Computed values

DFT-r2SCAN predicts that the Si$_\text{Zr}$–Si$_\text{Zr}$ center in m-ZrO$_2$ (remark: some electrons of Si_Zr–Si_Zr(-2) may be the host's own; a level of Si_Zr–Si_Zr may be missing) has a binding energy E$_b$ for (Si$_\text{Zr}$-Si$_\text{Zr}$) (q = -2) from Si$_\text{Zr}$ (q = -1) + Si$_\text{Zr}$ (q = -1) (energy cost of separating the pair) of 0.67 eV.
DFT-HSE06 predicts that the Y$_\text{Hf}$–La$_\text{Hf}$ center in HfO$_2$ (Pca2$_1$, orthorhombic) (remark: the host may rearrange around La_Hf–Y_Hf(+2); the host may rearrange around La_Hf(+1); the host may rearrange around Y_Hf(+1)) has a binding energy E$_b$ for (La$_\text{Hf}$-Y$_\text{Hf}$) (q = +2) from La$_\text{Hf}$ (q = +1) + Y$_\text{Hf}$ (q = +1) (energy cost of separating the pair) of 0.68 eV.
DFT-HSE06 predicts that S on N's site next to Sc on Ga's site in wurtzite GaN (P63mc) has a binding energy E$_b$ for (S$_\text{N}$-Sc$_\text{Ga}$) (q = +1) from S$_\text{N}$ (q = +1) + Sc$_\text{Ga}$ (q = 0) (energy cost of separating the pair) of 0.02 eV.